Formula & Symmetry & Case & Theory & Remark & Result \\
\hline
RbIn3Cr2O8(OH)6 & R-3m & - & DFT-r2SCAN & - & n-type DOS effective mass 15 mₑ; CB effective density of states at room temperature 1.5e+21 cm^-3; energy of the next conduction band above the lowest one 0.00 eV; hole effective mass m$_p$* 1.2 mₑ; hole density-of-states effective mass 2.1 mₑ; effective DOS N$_v$ (T = 300 K) 7.7e+19 cm^-3 \\
tetragonal HgMgP$_4$Sn$_2$ & I$\bar{4}$, tetragonal & - & PET-OMAD-S (machine-learned potential) & - & lowest Γ-point phonon frequency excluding acoustic modes (imaginary reported as negative) 53.99 1/cm; orientation-averaged phonon thermal conductivity at room temperature 5.058 W/(m K); in-plane (⊥ c) lattice thermal conductivity at room temperature 5.330 W/(m K); c-axis component of the lattice thermal conductivity tensor at room temperature 4.515 W/(m K); average κ$_L$ at room temperature (isotopically pure) 5.197 W/(m K) \\
nowackiite (As$_4$Cu$_6$S$_{12}$Zn$_3$) & - & Zn-on-As antisite, site 9b at 0.16 0.12 1.0, in the growth that favours it most & r2SCAN with HSE06 band edges & - & formation energy (E$_F$ = E$_g$/2) 0.46 eV \\
tetragonal Ga$_2$LaPdRh & P4/nmm, tetragonal & neutral vacancy on the Rh sublattice, 30-atom cell & DFT-r2SCAN & - & electronic density of states near the Fermi level (within about 0.4 eV) 0.530 states/eV per atom \\
triclinic CuO$_8$S$_2$Sr & P$\bar{1}$, triclinic & - & DFT-r2SCAN & - & elastic tensor component C$_{24}$ -2.4 GPa; elastic tensor component C$_{25}$ -4.0 GPa; elastic tensor component C$_{26}$ 2.5 GPa; elastic tensor component C$_{34}$ -17.7 GPa; elastic tensor component C$_{35}$ -6.3 GPa; elastic tensor component C$_{36}$ 1.5 GPa \\
tetragonal ordered Ba$_{0.2}$Sr$_{0.8}$Te & I4/mmm, tetragonal & - & r2SCAN+SOC & - & undoped Seebeck coefficient at 900 K in the density-of-states scattering model -396 μV/K \\
cubic Co$_{13}$La & Fm$\bar{3}$c, cubic & - & r2SCAN+SOC & - & orbital magnetic moment of lanthanum with spins along the a axis -0.010 μ_B \\
hexagonal C$_2$GeMo$_4$Sn & P$\bar{6}$m2, hexagonal & - & DFT-r2SCAN & - & ΔH$_f$ -0.02 eV/atom \\
amorphous Hf$_{0.53}$Al$_{0.47}$O$_{1.284}$N$_{0.321}$ & - & - & r2SCAN+rVV10 & a learned potential made the glass & mean Born effective charge of aluminum 2.93 e; mean Born effective charge of hafnium 4.72 e; mean Born effective charge of nitrogen -2.83 e; mean Born effective charge of oxygen -2.32 e \\
Ti3AlC & Pm-3m & +2.4% biaxial strain in the (001) plane & WC & without LO-TO splitting & highest Γ-point phonon frequency 729 1/cm \\
hexagonal gallium nitride & - & pair made of N-site As and N-site S & DFT-HSE06 & - & (+/2+) double donor level above the valence band 0.17 eV; (+/2+) double donor level below the conduction band 3.02 eV \\
monoclinic Cu$_2$Ge$_4$Y$_3$ & C2/m, monoclinic & - & DFT-r2SCAN & - & per-atom electron population of the occupied Y(4d) states 2.1; mean energy of the filled yttrium 4d states measured from the Fermi level -2.55 eV; per-atom electron population of the occupied Cu(3d) states 9.7; mean energy of the filled copper 3d states measured from the Fermi level -3.71 eV; per-atom electron population of the occupied Ge(4s) states 1.3; mean energy of the filled germanium 4s states measured from the Fermi level -9.24 eV \\